Formula	Space group	Case	Theory	Remark	Result
Si-Y-O-N glass (cation ratio Si:Y = 72:28, N/(N+O) = 0.6)	-	-	r²SCAN+rVV10	a learned potential made the glass; this method failed its lab check; its conductivities tend to be low	κ_AF(100 K) 0.392 W/m·K; κ_AF(150 K) 0.579 W/m·K; κ_AF(200 K) 0.718 W/m·K; κ_AF(250 K) 0.822 W/m·K; κ_AF(400 K) 1.00 W/m·K; κ_AF(500 K) 1.07 W/m·K
tetragonal Zn₂SnSiN₄	I4̄	-	DFT (r2SCAN)	-	conduction-band effective mass 0.22 m_0
tetragonal TmOI(001) deposited on cubic SrTiO₃(100)	-	-	r²SCAN+rVV10 with HSE06 band edges	4f levels left out	VBO (TmOI − SrTiO₃) -0.306 eV; CBO (TmOI − SrTiO₃) 0.372 eV
Mg5Se4S	Immm	Se vacancy, site 4j at 0.5 0 0.3	r²SCAN with HSE06 band edges	further charges may be stable	PL FWHM (300 K, hole capture, initial charge +1) 0.49 eV